First-principles data

We ran r²SCAN on CuGa2AsSe2 (I-4m2) and found that its vib. free energy (50 K) is 30 meV per atom, its vib. free energy (100 K) is 25 meV per atom, its vib. free energy (200 K) is 5 meV per atom, its vib. free energy (298 K) is -26 meV per atom, its vib. free energy (600 K) is -164 meV per atom and its vib. free energy (1000 K) is -407 meV per atom.